DFT results

r2SCAN+U run on V4O7F5 [P1] finished: energy above hull = 5 meV/atom, density = 3.47 g/cm³
r2SCAN+rVV10 run on C11H12N6O3 [Cc] finished: energy above hull = 293 meV/atom, cohesive energy = 4.83 eV/atom, density = 1.58 g/cm³
r2SCAN+U+rVV10 run on V3TeI4Cl3 [Cm] finished: energy above hull = 160 meV/atom, density = 4.60 g/cm³, formation energy with spin-orbit coupling = -0.830 eV/atom
r²SCAN run on LiCa2HgF8 [P-1] finished: energy above hull = 71 meV/atom, cohesive energy = 4.11 eV/atom, density = 4.57 g/cm³, formation energy with spin-orbit coupling = -3.012 eV/atom
r²SCAN run on KNaSb2O4 [C2] finished: energy above hull = 20 meV/atom, cohesive energy = 3.92 eV/atom, density = 4.21 g/cm³, formation energy with spin-orbit coupling = -1.613 eV/atom
r2SCAN+rVV10 run on Rb2NaBiCl6 [P21/c] finished: energy above hull = 8 meV/atom, cohesive energy = 3.22 eV/atom, density = 3.44 g/cm³, formation energy with spin-orbit coupling = -1.850 eV/atom
r²SCAN run on CsGdTe3O8 [R-3] finished: energy above hull = 0.0 meV/atom, cohesive energy = 4.43 eV/atom, density = 5.81 g/cm³, formation energy with spin-orbit coupling = -1.782 eV/atom
r²SCAN run on Hg2PuF8 [C2] finished: energy above hull = 34 meV/atom, cohesive energy = 3.64 eV/atom, density = 8.00 g/cm³, formation energy with spin-orbit coupling = -2.620 eV/atom
r2SCAN+U run on MnScWO6 [P4_2nm] finished: energy above hull = 34 meV/atom, density = 6.20 g/cm³
r²SCAN run on Cs3Ca2CdF9 [P-3m1] finished: energy above hull = 0.0 meV/atom, cohesive energy = 4.42 eV/atom, density = 4.62 g/cm³
r2SCAN+U run on AgCu2F6 [C2/m] finished: energy above hull = 21 meV/atom, density = 5.05 g/cm³
r2SCAN+rVV10 run on Ba6Sb3IBr2 [C2/m] finished: energy above hull = 29 meV/atom, cohesive energy = 3.93 eV/atom, density = 4.76 g/cm³, formation energy with spin-orbit coupling = -1.746 eV/atom
r2SCAN+rVV10 run on NaTlO [Pmmn] finished: energy above hull = 28 meV/atom, cohesive energy = 3.18 eV/atom, density = 6.94 g/cm³, formation energy with spin-orbit coupling = -1.041 eV/atom
r2SCAN+U run on NiGaO3 [P-1] finished: energy above hull = 113 meV/atom, density = 6.21 g/cm³
r²SCAN run on RbIrSbO6 [P312] finished: energy above hull = 59 meV/atom, cohesive energy = 4.30 eV/atom, density = 5.42 g/cm³, formation energy with spin-orbit coupling = -1.249 eV/atom
r²SCAN run on LiPaNSe [R-3m] finished: energy above hull = 36 meV/atom, cohesive energy = 5.58 eV/atom, density = 7.70 g/cm³, formation energy with spin-orbit coupling = -1.768 eV/atom
r²SCAN run on SrReO4F [C2/m] finished: energy above hull = 81 meV/atom, cohesive energy = 5.63 eV/atom, density = 4.31 g/cm³, formation energy with spin-orbit coupling = -2.540 eV/atom
r²SCAN run on YCoO3 (yttrium cobaltite) [Pnma] finished: energy above hull = 14 meV/atom, density = 6.37 g/cm³
r2SCAN+rVV10 run on YGaCl4 [C2/c] finished: energy above hull = 80 meV/atom, cohesive energy = 4.14 eV/atom, density = 2.92 g/cm³
r2SCAN+U run on BaPuCl4 [C2/c] finished: energy above hull = 0.0 meV/atom, density = 4.89 g/cm³
r²SCAN run on LaY2Au [Pnma] finished: energy above hull = 56 meV/atom, cohesive energy = 4.37 eV/atom, density = 6.92 g/cm³, formation energy with spin-orbit coupling = -0.501 eV/atom
r2SCAN+U run on Na2LiMn(CO3)(PO4) [P2_1/m] finished: energy above hull = 30 meV/atom, density = 2.85 g/cm³
r²SCAN run on La2MgZnSe5 [Cmc2_1] finished: energy above hull = 17 meV/atom, cohesive energy = 4.43 eV/atom, density = 5.75 g/cm³
r²SCAN run on CsUNpO6 [Imma] finished: energy above hull = 22 meV/atom, cohesive energy = 6.19 eV/atom, density = 6.72 g/cm³, formation energy with spin-orbit coupling = -3.163 eV/atom
r2SCAN+rVV10 run on CrSeBr [P3m1] finished: energy above hull = 0.0 meV/atom, cohesive energy = 3.59 eV/atom, density = 5.05 g/cm³
r2SCAN+rVV10 run on C8H20I4N2Pb [P21/c] finished: energy above hull = 44 meV/atom, cohesive energy = 3.93 eV/atom, density = 3.12 g/cm³, formation energy with spin-orbit coupling = -0.291 eV/atom
r2SCAN+rVV10 run on KSc(C2O4)2·2H2O [P6_222] finished: energy above hull = 62 meV/atom, cohesive energy = 5.31 eV/atom, density = 1.92 g/cm³
r2SCAN+U run on NaCeP4O12 [P21/c] finished: energy above hull = 0.0 meV/atom, density = 3.32 g/cm³
r2SCAN+rVV10 run on TlUH2Cl8 [P-1] finished: energy above hull = 13 meV/atom, cohesive energy = 3.38 eV/atom, density = 3.64 g/cm³, formation energy with spin-orbit coupling = -1.417 eV/atom
r2SCAN+rVV10 run on C6H17GeN3S3 [P-1] finished: energy above hull = 87 meV/atom, cohesive energy = 4.01 eV/atom, density = 1.74 g/cm³
r2SCAN+rVV10 run on K2DyBiTe4 [P2/m] (remark: 4f levels left out) finished: energy above hull = 4 meV/atom, density = 5.59 g/cm³, formation energy with spin-orbit coupling = -1.152 eV/atom
r²SCAN run on Gd3Bi2O8 [Cm] finished: energy above hull = 98 meV/atom, cohesive energy = 5.62 eV/atom, density = 8.34 g/cm³, formation energy with spin-orbit coupling = -2.523 eV/atom